PET-OMat-S (machine-learned potential) gives TaNb2Mo3 (space group Cmmm) a minimum optical phonon frequency ω<sub>min</sub> at the Γ point (imaginary modes negative) of 55.36 cm-1.
DFT (PBEsol) predicts that gahnite (zinc aluminate) (under biaxial strain of -1% in the (110) plane) has a minimum optical phonon frequency ω<sub>min</sub> at the Γ point (imaginary modes negative) of 188.3 cm-1, an average ε<sub>∞</sub> of 3.468 and a directionally averaged long-wavelength refractive index of 1.862. As measured, unstrained ZnAl2O4 (gahnite (spinel), Fd-3m) has a refractive index of 1.805 (at 589 nm, natural mineral).
DFT (PBEsol) gives WO<sub>3</sub> (tungsten(VI) oxide) (space group Pbcn) (12 GPa) a minimum optical phonon frequency ω<sub>min</sub> at the Γ point (imaginary modes negative) of -106.5 cm-1.
DFT (PBEsol) gives GeN4SiZr (space group Imma) a minimum optical phonon frequency ω<sub>min</sub> at the Γ point (imaginary modes negative) of -141.6 cm-1.
DFT (PBEsol) predicts that Sc<sub>4</sub>HfCd<sub>5</sub> (space group P4/mmm) has a minimum optical phonon frequency ω<sub>min</sub> at the Γ point (imaginary modes negative) of 51.82 cm-1.
DFT (r2SCAN) gives TiTa2W (space group P4/mmm) a minimum optical phonon frequency ω<sub>min</sub> at the Γ point (imaginary modes negative) of 89.97 cm-1.
PET-OMAD-S (machine-learned potential) predicts that ScCu<sub>2</sub>Ga (space group P4/mmm) has a minimum optical phonon frequency ω<sub>min</sub> at the Γ point (imaginary modes negative) of 119.9 cm-1.
DFT (PBEsol) predicts that Mg<sub>3</sub>N<sub>2</sub> (magnesium nitride) (space group R-3c) has a minimum optical phonon frequency ω<sub>min</sub> at the Γ point (imaginary modes negative) of 221.8 cm-1, an average lattice thermal conductivity at 300 K of 14.80 W m⁻¹ K⁻¹, a lattice thermal conductivity κ<sub>⊥</sub> (normal to c) at 300 K of 14.32 W m⁻¹ K⁻¹, a lattice thermal conductivity in the c direction at 300 K of 15.76 W m⁻¹ K⁻¹ and an average lattice thermal conductivity of the isotopically pure crystal at 300 K of 15.45 W m⁻¹ K⁻¹.
DFT (r2SCAN) predicts that Ti<sub>2</sub>VMoN<sub>2</sub> (space group Imm2) has a minimum optical phonon frequency ω<sub>min</sub> at the Γ point (imaginary modes negative) of 144.9 cm-1.
MACE-MPA-0 (machine-learned potential) predicts that InGa<sub>2</sub>AuAs<sub>4</sub> (space group Pmm2) has a minimum optical phonon frequency ω<sub>min</sub> at the Γ point (imaginary modes negative) of 43.43 cm-1.
MACE-MPA-0 (machine-learned potential) gives Sn<sub>3</sub>Ge<sub>8</sub>Pb (space group P3m1) (under biaxial strain of -2.25% in the (11-20) plane) a minimum optical phonon frequency ω<sub>min</sub> at the Γ point (imaginary modes negative) of 27.39 cm-1.
DFT (PBEsol) predicts that RbCdYBr<sub>5</sub>Cl (space group P1) (+1% uniaxial deformation along [001]) has a minimum optical phonon frequency ω<sub>min</sub> at the Γ point (imaginary modes negative) of 29.95 cm-1, an average ε<sub>∞</sub> of 3.100 and a directionally averaged long-wavelength refractive index of 1.761.
DFT (r2SCAN) predicts that Cd<sub>4</sub>HgSeTe<sub>4</sub> (space group I-4) (+2.4% strain along the [110] axis, no transverse cell relaxation) has a minimum optical phonon frequency ω<sub>min</sub> at the Γ point (imaginary modes negative) of 32.00 cm-1.
vdW-DF2 gives antiperovskite Ca<sub>3</sub>SnO (under biaxial strain of +1.5% in the (111) plane, other dimensions fixed) a minimum optical phonon frequency ω<sub>min</sub> at the Γ point (imaginary modes negative) of 94.74 cm-1.
SevenNet-0 (machine-learned potential) gives V3TaN (space group Pm-3m) a minimum optical phonon frequency ω<sub>min</sub> at the Γ point (imaginary modes negative) of -139.3 cm-1.
rev-vdW-DF2 predicts that SnPtS<sub>2</sub>Se<sub>2</sub> (space group P-3m1) (under biaxial strain of +2% in the (0001) plane) (remark: doubtful: it relaxed to a cell whose proportions differ from the given one's by over 8%) has a minimum optical phonon frequency ω<sub>min</sub> at the Γ point (imaginary modes negative) of 33.43 cm-1.
vdW-DF-C09 predicts that Mg<sub>2</sub>La<sub>2</sub>Pd (space group I4/mmm) (under biaxial strain of +3% in the (001) plane) has a minimum optical phonon frequency ω<sub>min</sub> at the Γ point (imaginary modes negative) of 55.76 cm-1.
MACE-MPA-0 (machine-learned potential) predicts that ordered AlAs<sub>0.6</sub>Sb<sub>0.4</sub> (space group R3m) has a minimum optical phonon frequency ω<sub>min</sub> at the Γ point (imaginary modes negative) of 40.28 cm-1.
DFT (PBEsol) predicts that AgLiWO<sub>4</sub> (space group I-4) has a minimum optical phonon frequency ω<sub>min</sub> at the Γ point (imaginary modes negative) of 59.65 cm-1, an average ε<sub>∞</sub> of 3.468, a directionally averaged long-wavelength refractive index of 1.862 and a n<sub>e</sub> − n<sub>o</sub> of 0.121.
PET-OMat-S (machine-learned potential) gives Ti<sub>6</sub>WO<sub>12</sub> (space group R-3) a minimum optical phonon frequency ω<sub>min</sub> at the Γ point (imaginary modes negative) of 82.22 cm-1.
PET-MAD-S 1.6+D3(BJ) (machine-learned potential) predicts that Ca2PtSe (space group R-3m) has a minimum optical phonon frequency ω<sub>min</sub> at the Γ point (imaginary modes negative) of 86.33 cm-1.
DFT (LDA) predicts that K<sub>2</sub>CdBr<sub>2</sub>Cl<sub>2</sub> (space group C2/m) (under biaxial strain of -1.5% in the (001) plane) has a minimum optical phonon frequency ω<sub>min</sub> at the Γ point (imaginary modes negative) of 61.08 cm-1.
rev-vdW-DF2 gives GaGeS<sub>3</sub> (space group P-31m) a minimum optical phonon frequency ω<sub>min</sub> at the Γ point (imaginary modes negative) of 74.29 cm-1.
DFT (PBEsol) predicts that PbHgZn<sub>2</sub>S<sub>4</sub> (space group R3m) (fixed CdHgZn<sub>2</sub>S<sub>4</sub> cell) has a minimum optical phonon frequency ω<sub>min</sub> at the Γ point (imaginary modes negative) of -34.50 cm-1.